Simulation summary

rock-salt zirconium monocarbide (#225) by rev-vdW-DF2 → formation energy -0.96 eV/atom [lab value: formation enthalpy = -48.5 kcal/mol, or -1.05 eV/atom (298 K)]